DFT results

crystal; space group; functional; result
Ta2Rh3; No. 43; DFT (r2SCAN); volume per atom 15 Å3/atom
Ta2Te3; No. 12; r²SCAN+rVV10; "second-order elastic constant C44 55.4 GPa; second-order elastic constant C55 6.8 GPa; second-order elastic constant C66 14.8 GPa; second-order elastic constant C15 0.5 GPa; second-order elastic constant C25 3.0 GPa; second-order elastic constant C35 5.6 GPa"